DFT results

Crystal	Space group	Functional	Formation energy per atom [eV/atom]
Pt5InSi	P4/mmm	DFT (r2SCAN)	-0.60
BaAs2O6	C2/c	DFT (r2SCAN)	-1.91